Calculated properties

[AMSET (on r2SCAN's bands)] CaMgAl4C4 [P2/m], wavelength: 405, thickness: 400, diameter: 20, bias: 0.8, gap: HSE06, bands: semilocal: photodiode electron mobility μn = 130.7 cm²/Vs, mobility μp of holes in the photodiode material = 49.2 cm²/Vs